DFT results

According to r²SCAN+U, the gadolinium vanadium oxide Gd2V2O7 in C2, no. 5 has an electron effective mass for density of states calculations of 8.1 m₀, a Nc at room temperature of 5.8e+20 cm⁻³, an energy separation to the next conduction band of the same spin of 0.01 eV, an energy separation to the opposite-spin conduction band minimum of 1.00 eV, a hole effective mass of 4.3 m₀ and a DOS effective mass m*_DOS (holes) of 3.0 m₀.